TaSc6O12 [R-3]; SevenNet-l3i5 (machine-learned potential); volume of the conventional unit cell (hexagonal axes, 57 atoms) 667.5 Å³
WGe [P213]; DFT (PBEsol); volume of the conventional unit cell 121.6 Å³; number of atoms in the cell 8; volume per atom 15.20 Å³
CoRu7 [P4/mmm]; DFT (r2SCAN); volume of the conventional unit cell 105.2 Å³; number of formula units Z 1
AlZn2PdGd [Imm2]; DFT (r2SCAN); volume of the conventional unit cell (Z = 2) 184.3 Å³
Cu7Pb [Fm-3m]; r2SCAN-L; volume of the conventional unit cell 435.3 Å³; number of atoms in the cell 32; volume per atom 13.60 Å³
Ca2SnTe3 [Immm]; DFT (PBEsol); volume of the conventional unit cell (Z = 2) 377.2 Å³; volume per atom 31.44 Å³
C5H7I2N5 [Pnma]; r2SCAN+D3(BJ)+SOC; volume of the conventional unit cell 1014 Å³; number of atoms in the cell 76; volume per atom 13.35 Å³
In2Ga4AsP3BiSb [C2]; HISS; volume of the conventional unit cell (24 atoms) 601.5 Å³
Hf2ZrMoO8 [Amm2]; DFT (PBE); volume of the conventional unit cell 264.0 Å³; number of formula units Z 2; volume per atom 11.00 Å³
ZnMg2CdS4 [P3m1]; DFT-LDA; volume of the conventional unit cell 171.7 Å³; number of formula units Z 1
La8Al2Ge [C2/m]; DFT (r2SCAN); volume of the conventional unit cell 687.6 Å³; number of atoms in the cell 22
luzonite-type InGa3N4; GFN1-xTB (tight binding); volume of the conventional unit cell 110.4 Å³; number of formula units Z 1; volume per atom 13.80 Å³
Ga2SeS [P-6m2]; r2SCAN+rVV10; volume of the conventional unit cell (8 atoms) 184.7 Å³; volume per atom 23.08 Å³
Cs2SiOS2 [C2/m]; r2SCAN+rVV10; volume of the conventional unit cell 713.0 Å³; number of atoms in the cell 24; volume per atom 29.71 Å³
CoPtW6 [Pm-3]; DFT (PBEsol); volume of the conventional unit cell (8 atoms) 120.0 Å³; volume per atom 15.01 Å³
RhLaCd2 [Cmcm]; DFT (PBEsol); volume of the conventional unit cell 349.5 Å³; number of atoms in the cell 16
hexagonal YH3O3 [P63/m]; PET-OMAD-S+D3(BJ) (machine-learned potential); volume of the conventional unit cell 114.4 Å³; number of formula units Z 2
Cs2BaPb2Se4 [C2/m]; r2SCAN+rVV10; volume of the conventional unit cell 669.6 Å³; number of atoms in the cell 18
LiRbCs4O2Se [P4/mmm]; hybrid DFT (HSE06); volume of the conventional unit cell 317.1 Å³; number of formula units Z 1
Nb5CN4 [R-3m]; DFT (PBEsol); volume of the conventional unit cell (hexagonal axes, Z = 3) 318.8 Å³
ZrTa2SnSe8 [P2/m]; r2SCAN+rVV10; volume of the conventional unit cell (Z = 1) 296.4 Å³
SrMg2Sb2 [C2/m]; DFT-LDA; volume of the conventional unit cell (10 atoms) 285.7 Å³
CuAu2 [I4/mmm]; PET-OMAD-S (machine-learned potential); volume of the conventional unit cell 90.74 Å³; number of formula units Z 2; volume per atom 15.12 Å³
MoBeSi [Fdd2]; DFT (PBEsol); volume of the conventional unit cell (Z = 8) 292.3 Å³
Bi3La6PS2 [C2/m]; HSE12; volume of the conventional unit cell 742.9 Å³; number of formula units Z 2; volume per atom 30.96 Å³
Zn3PbS2Se2 [Cmm2]; PET-OMat-S (machine-learned potential); volume of the conventional unit cell 395.1 Å³; number of atoms in the cell 16
Sn2Cd3SeTe4 [Imm2]; DFT (PBEsol); volume of the conventional unit cell (20 atoms) 552.2 Å³; volume per atom 27.61 Å³
AgNiCaGe [P4/nmm]; DFT (r2SCAN); volume of the conventional unit cell (8 atoms) 158.1 Å³
Ba2PVN4 [P4mm]; DFT (PBEsol); volume of the conventional unit cell 117.7 Å³; number of atoms in the cell 8
NaSmTiO4 [P4/nmm]; DFT (r2SCAN); volume of the conventional unit cell 177.1 Å³; number of atoms in the cell 14
InCo6La12 [Im-3]; DFT (r2SCAN); volume of the conventional unit cell 1061 Å³; number of atoms in the cell 38
WCu7 [I4/mmm]; DFT (r2SCAN); volume of the conventional unit cell (16 atoms) 193.8 Å³; volume per atom 12.11 Å³